{"compound": "β-Ga2O3(001) contacted by PdCu3", "method": "r2SCAN", "interfacial energy σ [J/m^2]": 1.73}